formula	space group	case	method	remark	result
Li2Hf(BO3)2	P-3	-	r2SCAN+rVV10	-	quadrupole coupling size (Hf) 626 MHz; highest NQR line (Hf) 134 MHz; field gradient Vzz (B) 2.69 ×10²¹ V/m²; field gradient's asymmetry (B) 0.00; quadrupole coupling size (B) 2.64 MHz; highest NQR line (B) 1.32 MHz
beta-Ca2SiO4	-	V(Si) defect	HSE06	further charges may be stable	transition level above valence band (+2/+1) 1.49 eV; transition level below conduction band (+2/+1) 5.15 eV; transition level above valence band (+1/0) 1.68 eV; transition level below conduction band (+1/0) 4.97 eV; transition level above valence band (0/-2) 2.70 eV; transition level below conduction band (0/-2) 3.94 eV
K2NiF4-type Ba2ZrO4	-	N(O) defect, site 4c at 0 0.5 0, in the growth that favours it most	r2SCAN with HSE06 band edges	further charges may be stable	formation energy with Fermi level at valence band top (charge +3) -2.25 eV; formation energy with Fermi level at valence band top (charge +2) -1.16 eV; formation energy with Fermi level at valence band top (charge 0) 1.77 eV; formation energy with Fermi level at valence band top (charge -1) 3.64 eV
olivine-type CaYGaO4	-	(301) slab, outermost layer O, subsurface O and Ga	r2SCAN	-	filled surface states above valence top 0.73 eV; empty surface states below conduction bottom 0.18 eV; tensile surface stress averaged over directions -0.1 N/m
amorphous Sb27Ge20Se53	-	-	r2SCAN with HSE06's shift	a learned potential made the glass; this method failed a lab check: Tauc gap, between like materials	computed Tauc gap 1.177 eV
LaGdO3	P-3m1, no. 164	random solid solution	r2SCAN	-	mixing energy 12.1 meV/atom; interaction parameter 0.121 eV per shared site; density 7.46 g/cm³; volume above Vegard's law 0.2 %
wurtzite CdSe	P6_3mc, no. 186	Ni(Cd) defect, in the growth that favours it most	r2SCAN+rVV10 with HSE06 band edges	-	formation energy with Fermi level at valence band top (charge +2) 1.21 eV; formation energy with Fermi level at valence band top (charge +1) 0.44 eV; formation energy with Fermi level at valence band top (charge 0) 0.69 eV; formation energy with Fermi level at valence band top (charge -1) 2.36 eV
trigonal BiTeCl	P3m1, no. 156	-	r2SCAN+rVV10	-	electron density of states mass 0.26 m_e; effective density of conduction states at 300 K 3.3e+18 per cm³; distance to the next conduction band 0.91 eV; hole mass 0.97 m_e; hole density of states mass 1.7 m_e; effective density of valence states at 300 K 5.7e+19 per cm³
monoclinic Ni2Rh2Zn	C2/m, no. 12	-	r2SCAN	-	electrons per atom (filled shells, Ni 3d) 8.8; band centre from the Fermi level (filled shells, Ni 3d) -2.04 eV; electrons per atom (filled shells, Rh 4d) 8.4; band centre from the Fermi level (filled shells, Rh 4d) -2.80 eV; electrons per atom (filled shells, Zn 3d) 10; band centre from the Fermi level (filled shells, Zn 3d) -7.23 eV
monoclinic Sn5GeSi3C3	Cm, no. 8	+2% biaxial strain in the (010) plane, other dimensions held	r2SCAN+SOC	-	density of states within about 0.4 eV of the Fermi level 0.097 states/eV per atom
tetragonal SnMoO4	I4_1md, no. 109	-	r2SCAN+U and HSE06	-	strongest infrared line 461 cm-1; strongest infrared line's intensity 1643 km/mol; total infrared intensity 6721 km/mol; highest polar longitudinal frequency 731 cm-1
monoclinic Sb2Sc2SeS3Te2	Cm, no. 8	-	rVV10	-	volume 27.1 Å³ per atom